Rh₃Sb₂As₂ in P2₁/c, 121Sb Mössbauer resonance / r2SCAN meta-GGA / isomer shift against InSb (Sb): -0.36 mm/s / quadrupole coupling (Sb): -8.42 mm/s / field gradient Vzz (Sb): 19.2 ×10²¹ V/m² / field gradient's asymmetry (Sb): 0.34